At the HSE06 level, Ba3GaSb3 (space group Pnma) shows a calculated energy band gap of 0.83 eV.